{"formula": "Na2ZnGeO4", "sg": "I-4, tetragonal", "case": "element: Na", "xc": "r²SCAN", "binding energy of the loosest Na atom [eV]": 4.65, "voltage for the loosest Na atom [V]": 4.65, "volume that the loosest Na atom takes up [Å³]": 4.6, "change of the cell's net moment with one Na atom removed [μB]": 1}